Simulation summary

Calculations on MgCu2Au6 (space group C2/m, #12) with r2SCAN yield a states at the Fermi level per eV per atom of its element (Cu 3d) of 0.099 and a states at the Fermi level per eV per atom of its element (Au 5d) of 0.070. Calculations on BaZnCr2O8 (space group R-3) with r2SCAN yield a nearest neighbours (Cr–O) of 1.64 Å, a nearest neighbours (Zn–O) of 2.08 Å and a nearest neighbours (Ba–O) of 2.92 Å.